Calculated properties

HfO2 (C2/m, No. 12)
functional: r2SCAN
mean Hf Bader volume: 10.5 Å^3
mean O Bader volume: 16.1 Å^3

CaCu2Zn (P6_3/mmc, No. 194)
functional: r2SCAN
mean Ca Bader volume: 15.4 Å^3
mean Cu Bader volume: 19.9 Å^3
mean Zn Bader volume: 19.6 Å^3

Ti2Ag (I4/mmm, No. 139)
functional: r2SCAN
mean Ti Bader volume: 14.0 Å^3
mean Ag Bader volume: 21.9 Å^3

Y6IrSn2 (P-62m, No. 189)
functional: r2SCAN
mean Y Bader volume: 19.3 Å^3
mean Ir Bader volume: 44.0 Å^3
mean Sn Bader volume: 44.6 Å^3